Computed values

## AgAlTeSe [Cc], (110) surface, ending in Ag over Te and, on the other side, ending in Te over Al
r²SCAN+rVV10 results
average surface formation energy: 0.47 J m-2
mean tensile surface stress averaged over in-plane directions: 0.4 N/m

## ordered Mg<sub>0.5</sub>Hg<sub>0.5</sub>As<sub>2</sub> [F222, orthorhombic]
HSE06 results
theoretical minimum direct band gap: 1.57 eV

## intermetallic CaScCu<sub>2</sub>Ga<sub>2</sub> (11-20) surface [P-3m1, trigonal], 6.4 Å thick
vdW-DF results
D(E) averaged from about 0.2 eV below to about 0.2 eV above E<sub>F</sub>: 0.849 states/eV per atom

## KCeTeBr<sub>2</sub> [Cmcm, orthorhombic]
HSE06 results
theoretical band gap: 1.78 eV

## Tl<sub>2</sub>Cu<sub>2</sub>GeTe<sub>4</sub> [Fmm2, orthorhombic], Ge<sub>Tl</sub><sup>×</sup>, 36-atom simulation cell
r²SCAN results
average displacement of first-nearest-neighbor atoms away from the defect site: -0.018 angstrom
largest atomic shift in the host crystal: 0.196 angstrom

## barium manganese nickel arsenide BaMnNiAs<sub>2</sub> [I-4m2, tetragonal]
r²SCAN results
shear modulus μ: 30.5 GPa
E-modulus: 77.9 GPa
Poisson's ratio (μ): 0.28
volumetric mass density: 6.21 g cm⁻³
bulk modulus: 58.2 GPa
universal anisotropic index: 0.46

## zero-dimensional perovskite Cs4PbBr6 [R-3c]
r²SCAN+rVV10 results
mean Cs on-site force constant: 27 N/m
mean Pb on-site force constant: 68 N/m
mean Br on-site force constant: 31 N/m

## sinoite (disilicon dinitride oxide), H<sub>i</sub>
HSE06 results
(+1/−1) transition level above the valence band: 3.82 eV
(+1/−1) transition level below the conduction band: 2.78 eV